monoclinic Pd₂GeSi (P2₁/m) by SevenNet-l3i5 (machine-learned potential) => cell volume (8 atoms) 127.7 Å³
SbAsO4 (P21/c) by r2SCAN meta-GGA => unit cell volume (Z = 4) 334.8 Å³
orthorhombic Ba₂GeO₄ (Ama2) by SevenNet-0 (machine-learned potential) => cell volume V (Z = 4) 524.2 Å³
trigonal Pd-Hg compound Pd₅Hg (P3m1) by DFT (PBE) => volume of the conventional unit cell 195.7 Å³, number of atoms in the cell 12
C5H5I3GaN (P21/c) by r2SCAN+D3(BJ) => unit-cell volume (60 atoms) 1155 Å³
monoclinic W-Ni-Ir-Co compound W₂Ni₃IrCo₂ (Pm) by DFT (PBEsol) => unit cell volume 95.57 Å³, number of formula units Z 1, volume per atom 11.95 Å³
orthorhombic Zr-Ag-In compound ZrAgIn (Cmcm) by r2SCAN meta-GGA => unit cell volume (Z = 4) 245.2 Å³
langasite-type TaFe₃Sr₃Si₂O₁₄ by r2SCAN meta-GGA => cell volume 308.4 Å³, number of formula units Z 1
α′-Ag3In (Pm-3m) by rSCAN => unit cell volume 73.27 Å³, number of formula units Z 1
tetragonal Nb-Ag compound Nb₅Ag (P4/mmm) by DFT (PBEsol) => volume of the conventional unit cell (6 atoms) 105.0 Å³, volume per atom 17.50 Å³
hexagonal RbBeAs (rubidium beryllium arsenide) (P6₃/mmc) by DFT (PBEsol) => unit cell volume 143.5 Å³, number of formula units Z 2
defect chalcopyrite Ga₂HgS₄ by r2SCAN+rVV10 => volume of the unit cell (Z = 2) 313.3 Å³